formula & space group & case & functional & remark & result \\
\hline
BaF$_5$Ga & P2$_1$2$_1$2$_1$, no. 19 & native Ga interstitial & r²SCAN with HSE06 band edges & further charges may be stable & unpaired electrons (charge +3) 0.00; unpaired electrons (charge +2) 1; unpaired electrons (charge +1) 0.00 \\
Ga$_3$N$_3$OZn & P1, no. 1 & Mn incorporated on the Zn sublattice, site 1a at 0.49 0.5 0.5 & r²SCAN with HSE06 band edges & - & unpaired electrons (charge +2) 3; unpaired electrons (charge +1) 4; unpaired electrons (charge 0) 5 \\
MoO$_6$TeZn & P2$_1$2$_1$2, no. 18 & Al incorporated on the Zn sublattice & r²SCAN+rVV10 with HSE06 band edges & further charges may be stable & unpaired electrons (charge +1) 0.00; unpaired electrons (charge 0) 1 \\
Ag$_5$S$_6$Sr$_2$Y & C2/m, no. 12 & vacant S site, site 4i at 0.16 0 0.11 & r²SCAN with HSE06 band edges & - & unpaired electrons (charge +2) 0.00; unpaired electrons (charge 0) 0.00; unpaired electrons (charge -1) 1 \\
Zn3P2S8 & P-4n2 & N on S's site, site 8i at 0.02 0.75 0.86 & r²SCAN with HSE06 band edges & further charges may be stable & unpaired electrons (charge 0) 1; unpaired electrons (charge -1) 0.00 \\
fergusonite LuNbO4 & C2/c & O vacancy, site 8f at 0.25 0.03 0.79 & r²SCAN with HSE06 band edges & - & unpaired electrons (charge +2) 0.00; unpaired electrons (charge +1) 1; unpaired electrons (charge 0) 0.00; unpaired electrons (charge -1) 1 \\
CuPt$_2$S$_4$ & P2/m, no. 10 & vacant Pt site, site 1h at 0.5 0.5 0.5 & r²SCAN with HSE06 band edges & further charges may be stable & unpaired electrons (charge 0) 0.00; unpaired electrons (charge -1) 1 \\
CuOSeY & P4/nmm, no. 129 & Zr incorporated on the Y sublattice & r²SCAN with HSE06 band edges & - & unpaired electrons (charge +1) 0.00; unpaired electrons (charge 0) 1; unpaired electrons (charge -1) 0.00 \\
O$_8$ScTe$_2$V & P2$_1$/c, no. 14 & Mo incorporated on the vanadium sublattice & r²SCAN+rVV10 with HSE06 band edges & - & unpaired electrons (charge +1) 0.00; unpaired electrons (charge 0) 1; unpaired electrons (charge -1) 0.00 \\
trigonal selenium & P3$_1$21, no. 152 & H in an interstitial position & r²SCAN+rVV10 with HSE06 band edges & - & unpaired electrons (charge +1) 0.00; unpaired electrons (charge 0) 1; unpaired electrons (charge -1) 0.00 \\
Ag$_2$CdS$_4$Sn & Pc, no. 7 & Cr incorporated on the Sn sublattice & r²SCAN+rVV10 with HSE06 band edges & - & unpaired electrons (charge +1) 1; unpaired electrons (charge 0) 2; unpaired electrons (charge -1) 3 \\
Au$_2$O$_7$Se$_2$ & Pba2, no. 32 & native Au interstitial & r²SCAN+rVV10 with HSE06 band edges & - & unpaired electrons (charge +2) 1; unpaired electrons (charge +1) 0.00; unpaired electrons (charge 0) 1 \\
Ca$_2$P$_2$Sr & P-3m1, no. 164 & vacant Ca site & r²SCAN+rVV10 with HSE06 band edges & - & unpaired electrons (charge +4) 0.00; unpaired electrons (charge +3) 1; unpaired electrons (charge +2) 0.00; unpaired electrons (charge -1) 1; unpaired electrons (charge -2) 0.00 \\
β-yttrium(III) borohydride & - & native Y interstitial & r²SCAN with HSE06 band edges & further charges may be stable & unpaired electrons (charge +3) 0.00; unpaired electrons (charge +2) 1; unpaired electrons (charge 0) 1 \\
SrBi2Nb2O9 & Cmc21 & Bi vacancy & r²SCAN with HSE06 band edges & - & unpaired electrons (charge +3) 0.00; unpaired electrons (charge +2) 1; unpaired electrons (charge +1) 2; unpaired electrons (charge -3) 0.00 \\
zirconium titanate & P2/c, no. 13 & Ti antisite on the Zr site & r²SCAN with HSE06 band edges & - & unpaired electrons (charge +3) 1; unpaired electrons (charge +2) 0.00; unpaired electrons (charge 0) 0.00; unpaired electrons (charge -1) 1 \\
CdInSbTe & R3m, no. 160 & Mn incorporated on the In sublattice & r²SCAN+rVV10 with HSE06 band edges & - & unpaired electrons (charge 0) 4; unpaired electrons (charge -1) 5 \\
As$_2$GeK$_2$ & Ibam, no. 72 & vacant K site & r²SCAN+rVV10 with HSE06 band edges & further charges may be stable & unpaired electrons (charge 0) 1; unpaired electrons (charge -1) 0.00 \\
Al$_7$InN$_8$ & Cm, no. 8 & N antisite on the Al site, site 4b at 0.34 0.25 0.18 & r²SCAN with HSE06 band edges & further charges may be stable & unpaired electrons (charge +2) 0.00; unpaired electrons (charge +1) 1; unpaired electrons (charge 0) 0.00; unpaired electrons (charge -1) 1; unpaired electrons (charge -2) 0.00 \\
S$_3$SnSr & Pnma, no. 62 & Sr antisite on the Sn site & r²SCAN with HSE06 band edges & - & unpaired electrons (charge -1) 1; unpaired electrons (charge -2) 0.00 \\
BaSc$_2$Te$_4$ & Pnma, no. 62 & native Sc interstitial & r²SCAN+rVV10 with HSE06 band edges & further charges may be stable & unpaired electrons (charge +3) 0.00; unpaired electrons (charge +2) 1; unpaired electrons (charge +1) 2 \\
Ruddlesden-Popper Ba$_2$O$_4$Zr & - & native Zr interstitial & r²SCAN with HSE06 band edges & further charges may be stable & unpaired electrons (charge +4) 0.00; unpaired electrons (charge +3) 1; unpaired electrons (charge +2) 0.00 \\
CuGeInSe$_4$ & I-4, no. 82 & Sb incorporated on the Ge sublattice & r²SCAN+rVV10 with HSE06 band edges & - & unpaired electrons (charge +1) 0.00; unpaired electrons (charge 0) 1; unpaired electrons (charge -1) 0.00 \\
O$_4$SnTi & Cm, no. 8 & F incorporated on the O sublattice, site 2a at 0.12 0 0.78 & r²SCAN with HSE06 band edges & further charges may be stable & unpaired electrons (charge +1) 0.00; unpaired electrons (charge 0) 1 \\